{"compound": "calcium fluoride (CaF2)", "space_group": "Fm-3m", "system": "pair made of Ca-site Y and Ca-site Y", "method": "HSE06 hybrid DFT", "remark": "shallow levels aren't counted", "most positive stable charge state [e]": 2}
{"compound": "Sr2RhAuC", "space_group": "P4/mmm", "method": "r2SCAN meta-GGA", "unscreened Drude plasma frequency ħω_p [eV]": 4.36, "minimum principal-axis bare plasma energy ħω_p,min [eV]": 2.26, "first (lowest) plasmon energy [eV]": 9.56, "−Re(ε)/Im(ε) at a wavelength of 633 nm": 0.09, "solar absorptance at zero transmittance [%]": 50, "daylight transmittance of a 10 nm film [%]": 37}
{"compound": "Sr2CaAg4Zn3", "space_group": "P-4m2", "method": "r2SCAN meta-GGA", "bare plasma frequency ω_pl [eV]": 4.11, "RMS Fermi velocity [×10⁵ m/s]": 5.37, "interconnect figure of merit ρλ [×10⁻¹⁶ Ω m²]": 17.3, "lowest Drude plasma frequency [eV]": 3.34, "plasma frequency along the direction where it is highest [eV]": 4.45, "resistivity × MFP along the best axis [×10⁻¹⁶ Ω m²]": 15.2}
{"compound": "Sr2HfAsO6", "space_group": "P21/c", "method": "DFT (PBEsol)", "ΔE_f [eV/atom]": -2.70}
{"compound": "Al3BP3As", "space_group": "Pmm2", "method": "HSE06 hybrid DFT", "calculated E_g (direct) [eV]": 1.268}
{"compound": "ScPd3 (100)/copper (100), coincidence cell 3", "method": "r2SCAN+rVV10", "interfacial work of separation [J m⁻²]": 3.25, "d_min (film–substrate) [Å]": 2.39, "work function of ScPd3 minus that of Cu [eV]": 0.128}
{"compound": "non-crystalline Zr0.63Hf0.37O2", "method": "r2SCAN+rVV10", "remark": "a learned potential made the glass", "mass per unit volume [g/cc]": 7.02}
{"compound": "Rb2WF6", "space_group": "P-3m1", "method": "r2SCAN+U", "formation energy relative to the convex hull [meV/atom]": 0.0, "theoretical density [g/cc]": 5.17}